Compound & Space group & Functional & Curie Weiss temperature [K] \\
\hline
hexagonal LiMnBO3 & - & r2SCAN+U & -64 \\
Sr3RhO6 & R-3 & r2SCAN & -49 \\